When ScZrGa [I4mm] is calculated with r2SCAN, the ρλ figure of merit along the worst transport axis is 31.8 ×10⁻¹⁶ Ω m². We ran r2SCAN on SrAgAl3 [Cmcm] and found that its ρλ figure of merit along the worst transport axis is 19.5 ×10⁻¹⁶ Ω m². We ran r2SCAN on CuMg3Sn2S8 [Imm2] and found that its ρλ figure of merit along the worst transport axis is 69.2 ×10⁻¹⁶ Ω m² and its spin polarization of the current is -96 %. We ran r2SCAN on La2RhGa12 [P4/nbm] and found that its ρλ figure of merit along the worst transport axis is 79.1 ×10⁻¹⁶ Ω m².